{"formula": "Na4Sc3VSe8", "sg": "R-3m, rhombohedral", "xc": "r2SCAN", "quadrupole coupling size (V) [MHz]": 8.84, "highest NQR line (V) [MHz]": 1.88}
{"formula": "Hf2Zr4Ti", "sg": "C2/m, monoclinic", "xc": "r2SCAN", "quadrupole coupling size (Ti) [MHz]": 5.57, "highest NQR line (Ti) [MHz]": 1.18}
{"formula": "ordered Sr0.5Ca0.5SO4", "sg": "P-3m1, trigonal", "xc": "r2SCAN", "quadrupole coupling size (Ca) [MHz]": 2.71, "highest NQR line (Ca) [MHz]": 0.582, "field gradient Vzz (S) [×10²¹ V/m²]": -1.44, "field gradient's asymmetry (S)": 0.00, "quadrupole coupling size (S) [MHz]": 2.41, "highest NQR line (S) [MHz]": 1.20}
{"formula": "ZnInSbF6", "sg": "P3, trigonal", "xc": "r2SCAN+rVV10", "quadrupole coupling size (In) [MHz]": 125, "highest NQR line (In) [MHz]": 20.9, "field gradient Vzz (Sb) [×10²¹ V/m²]": -25.2, "field gradient's asymmetry (Sb)": 0.00, "quadrupole coupling size (Sb) [MHz]": 331, "highest NQR line (Sb) [MHz]": 99.2}
{"formula": "ordered Hf0.5Zr0.5CuGa", "sg": "P-6m2, hexagonal", "xc": "r2SCAN", "quadrupole coupling size (Zr) [MHz]": 28.1, "highest NQR line (Zr) [MHz]": 8.43, "field gradient Vzz (Cu) [×10²¹ V/m²]": 0.26, "field gradient's asymmetry (Cu)": 0.00, "quadrupole coupling size (Cu) [MHz]": 1.40, "highest NQR line (Cu) [MHz]": 0.702}
{"formula": "potassium lutetium double molybdate", "sg": "Pbcn, orthorhombic", "xc": "r2SCAN", "quadrupole coupling size (Lu) [MHz]": 1205, "highest NQR line (Lu) [MHz]": 251, "field gradient Vzz (Mo) [×10²¹ V/m²]": -8.82, "field gradient's asymmetry (Mo)": 0.44, "quadrupole coupling size (Mo) [MHz]": 4.69, "highest NQR line (Mo) [MHz]": 1.36}
{"formula": "Nb5GaGe2", "sg": "I4/mcm, tetragonal", "xc": "r2SCAN", "quadrupole coupling size (Ge) [MHz]": 37.5, "highest NQR line (Ge) [MHz]": 6.14}
{"formula": "K2Pt(NO2)4Cl2", "sg": "P21/c, monoclinic", "xc": "r2SCAN", "quadrupole coupling size (Cl) [MHz]": 54.9, "highest NQR line (Cl) [MHz]": 27.5}